Calculated properties

Compound  Symmetry  Functional  Result
CuInV2O6  P4/mmm  PET-OMat-S (machine-learned potential)  unit cell volume 112.7 Å³; number of formula units Z 1; volume per atom 11.27 Å³
Ba5(BO3)3Br  C2221  r2SCAN  unit cell volume 1262 Å³; number of atoms in the cell 72
Ca4Mg4Si3Ge  I4mm  r2SCAN  unit cell volume (24 atoms) 560.6 Å³
UO2Cl2  I4/mmm  r2SCAN  conventional cell volume (Z = 2) 255.7 Å³
TaPt2  Cmcm  PBEsol  unit cell volume (Z = 4) 190.2 Å³
Pt2SSe3  P2/m  rev-vdW-DF2  volume of the conventional unit cell 246.2 Å³; number of formula units Z 2
Ba2Mg3Ag  R-3m  r2SCAN  cell volume (hexagonal axes) 571.0 Å³; number of formula units Z 3
InBN2  P-6m2  rev-vdW-DF2  unit cell volume 60.93 Å³; number of formula units Z 1; volume per atom 15.23 Å³
In3AlAs3Bi  Amm2  PET-OMat-S (machine-learned potential)  unit-cell volume 486.4 Å³; number of formula units Z 2; volume per atom 30.40 Å³
Pd  -  PBEsol  conventional cell volume (4 atoms) 58.17 Å³; volume per atom 14.54 Å³
W3GeSi5  Imm2  PET-MAD-S 1.6 (machine-learned potential)  unit cell volume 245.0 Å³; number of formula units Z 2; volume per atom 13.61 Å³
LaLuO3  Pnma  r2SCAN  unit-cell volume 292.6 Å³; number of formula units Z 4; volume per atom 14.63 Å³
Zn2PbP2  P-4m2  PBE  unit cell volume 100.6 Å³; number of atoms in the cell 5; volume per atom 20.12 Å³
Ga5As3Se3  Pmm2  r2SCAN  unit-cell volume 264.4 Å³; number of atoms in the cell 11
Hf2ZrSe6  R-3  r2SCAN+D3(BJ)-ATM  volume of the unit cell (hexagonal axes) 689.9 Å³; number of formula units Z 3; volume per atom 25.55 Å³
Ba2Au4Zn3Ga  P-4m2  PBEsol  cell volume (10 atoms) 220.0 Å³
Mg4CdSnS6  P2/m  HSE06  volume of the unit cell 230.4 Å³; number of formula units Z 1; volume per atom 19.20 Å³
ZnGaAlS2O2  C2  r2SCAN+D3(BJ)  cell volume 226.2 Å³; number of formula units Z 2
CsGeI3  P4/mbm  PET-OMat-S+D3(BJ) (machine-learned potential)  conventional cell volume (Z = 2) 412.3 Å³; volume per atom 41.23 Å³
AgAuAl2  P-1  PET-OMat-S (machine-learned potential)  unit cell volume 276.4 Å³; number of atoms in the cell 16
ScCrN2  Fd-3m  r2SCAN+rVV10  cell volume (64 atoms) 634.2 Å³
Cr2BeB2  Immm  r2SCAN  volume of the unit cell 80.90 Å³; number of atoms in the cell 10
YAgAs2  I4/mmm  r2SCAN  volume of the conventional unit cell 329.0 Å³; number of formula units Z 4
Ga2AsSb  Pmn21  PBEsol  conventional cell volume 204.0 Å³; number of formula units Z 2